DFT results

We ran GGA-PBEsol on a Nb_Hf center in orthorhombic HfPd2Cu in Pmmn (site fraction 1/8) and found that its density of states within about 0.4 eV of the Fermi energy is 0.421 states/eV per atom.
We ran r2SCAN+rVV10 on monoclinic Rb2PbHg2Se4 in C2/m and found that its hole effective mass along [010] is 0.59 m_e, its hole mass parallel to the c-axis is 0.88 m_e and its effective mass of holes normal to the (100) plane is 22 m_e.
We ran r2SCAN+rVV10 on triclinic C7H10FO7PS in P-1 and found that its formation energy from the elements is -0.79 eV per atom.
When Co3RhPt4 in Pmma is calculated with r2SCAN+SOC, the magnetocrystalline anisotropy K is 5.52 MJ/m³, the MAE is 1.3 meV per magnetic atom, the magnetocrystalline anisotropy field μ₀H_A is 15 T, the magnetic hardness parameter √(K/(μ₀M_s²)) is 2.87, the theoretical limit of the magnetic energy product (BH)_max is 167 kJ/m³ and the spin-only magnetisation is 0.92 T.
When Ba4Ti3O10 in Fmm2 (at 300 K) is calculated with r²SCAN, the phonon frequency below which 50% of the heat is carried is 54 cm⁻¹ and the phonon frequency below which 90% of the heat is carried is 276 cm⁻¹.
When tetragonal Sr2Ni3IrSb4 in P-4m2 is calculated with r²SCAN, the intraband plasma frequency is 3.68 eV, the root-mean-square Fermi velocity is 4.00 ×10⁵ m/s, the ρλ is 16.3 ×10⁻¹⁶ Ω m², the ħω_p,min is 2.22 eV, the largest principal plasma frequency is 4.23 eV and the ρ0λ along the best axis is 12.5 ×10⁻¹⁶ Ω m².
We ran GGA-PBEsol on orthorhombic VRh in Cmmm (under biaxial strain of -3% in the (001) plane) and found that its density of states within about 0.2 eV of the Fermi energy is 0.788 states/eV per atom, its ⟨vF⟩ is 2.621 10⁵ m/s, its elastic strain energy is 37.20 meV/atom and its average in-plane stress (tensile positive) is -15.01 GPa.
When Nb8RhSi2Sb4 in I-42m is calculated with r²SCAN, the formation energy from the elements is -0.54 eV per atom.